Simulation summary

| Compound | Space group | Method | Remark | Result |
|---|---|---|---|---|
| Cu2InAlO4 (copper indium aluminum oxide) | P-3m1 | DFT (r2SCAN) | - | unit cell volume 93.92 Å³; number of formula units Z 1 |
| MgZn5S3Se3 | P3m1 | PET-MAD-S 1.6 (machine-learned potential) | - | unit cell volume 260.1 Å³; number of formula units Z 1 |
| RuTiO4 (ruthenium titanium oxide) | Cmmm | DFT-PBE | - | volume of the unit cell (12 atoms) 129.5 Å³ |
| BaPbScTiO6 | F-43m | hybrid DFT (HSE06) | - | volume of the unit cell 529.5 Å³; number of atoms in the cell 40; volume per atom 13.24 Å³ |
| Mo-Rh compound Mo3Rh | Pm-3n | DFT-PBEsol | - | cell volume V (8 atoms) 119.6 Å³; volume per atom 14.95 Å³ |
| Zr2TeSe | Pmc2_1 | PET-OMat-S (machine-learned potential) | - | cell volume 183.4 Å³; number of formula units Z 2 |
| Tl | Im-3m | DFT-PBE | - | unit cell volume 62.76 Å³; number of atoms in the cell 2; volume per atom 31.38 Å³ |
| Ti-Ag-Al compound TiAg2Al5 | I4/mmm | hybrid DFT (HSE06) | - | volume of the unit cell (Z = 2) 258.5 Å³ |
| Cu2GeTe3 | Cm | BLYP | - | volume of the conventional unit cell (Z = 2) 367.1 Å³ |
| NaYTe2 (sodium yttrium telluride) | I4_1/amd | r2SCAN+rVV10 | - | unit-cell volume 489.8 Å³; number of atoms in the cell 16; volume per atom 30.61 Å³ |
| Mg2Zn5S7 (magnesium zinc sulfide) | R3m | SOGGA | - | conventional cell volume (hexagonal axes, 42 atoms) 837.7 Å³ |
| SnSi3Ge4 | Pmm2 | PET-OMat-S (machine-learned potential) | - | unit cell volume 189.4 Å³; number of formula units Z 1; volume per atom 23.67 Å³ |
| InSe (indium selenide) | P4_12_12 | MACE-MPA-0 (machine-learned potential) | - | unit cell volume (Z = 8) 603.8 Å³ |
| Ga4BiAs2Sb | Pmm2 | vdW-DF | - | volume of the unit cell (Z = 1) 238.3 Å³ |
| Mn-Pd-Au compound Mn2PdAu3 | Cmmm | DFT (r2SCAN) | - | cell volume (Z = 2) 195.6 Å³ |
| CdBrCl | P3m1 | rev-vdW-DF2 | - | unit cell volume (3 atoms) 80.85 Å³ |
| CsZn2GaSe4 | I222 | r2SCAN+D3(BJ)-ATM | - | unit cell volume (16 atoms) 482.1 Å³ |
| chlorargyrite (AgCl) | - | PET-MAD-S 1.6 (machine-learned potential) | - | conventional cell volume (Z = 4) 171.6 Å³; volume per atom 21.45 Å³ |
| alpha-GeS | - | DFT-PBEsol | - | volume of the unit cell (Z = 4) 156.9 Å³ |
| SnTe2 (tin telluride) | P-3m1 | PET-OMat-S (machine-learned potential) | doubtful: it relaxed to a cell whose proportions differ from the given one's by over 8% | unit cell volume 94.97 Å³; number of formula units Z 1 |
| Ga6SeTe8 | P3m1 | r2SCAN+rVV10 | - | unit cell volume (Z = 1) 393.0 Å³; volume per atom 26.20 Å³ |
| Mg-Nb-Pt compound MgNbPt2 | P4/mmm | DFT-PBEsol | - | volume of the conventional unit cell (Z = 1) 62.49 Å³ |
| Si2S3 | R-3m | r2SCAN+rVV10+SOC | - | unit cell volume (hexagonal axes) 261.2 Å³; number of formula units Z 3 |
| Ca(VO)2(PO4)2 | Fdd2 | r2SCAN+U | - | volume of the unit cell 1331 Å³; number of formula units Z 8 |